Computed values

* Cs2PuO2Cl4 [C2/m]: r²SCAN+rVV10 volume of the conventional unit cell (18 atoms) 508.1 Å³, volume per atom 28.23 Å³
* AlCu2Ag [No. 123]: PET-OMAD-S (machine-learned potential) volume of the conventional unit cell (Z = 1) 53.71 Å³
* Bi2AlGa2InSb2 [No. 160]: r²SCAN volume of the conventional unit cell (hexagonal axes) 771.1 Å³, number of formula units Z 3
* hexagonal close-packed Ni: LDA volume of the conventional unit cell 20.21 Å³, number of atoms in the cell 2